Task: estimate the DFT (PBE) result for MgCl₂ in P4₂/mnm.
Answer: unit cell volume (6 atoms) 134.8 Å³ and volume per atom 22.47 Å³

Q: What does DFT (r2SCAN) give for TaMoCo in Ima2?
A: The unit cell volume (Z = 4) is 174.8 Å³ and the volume per atom is 14.57 Å³.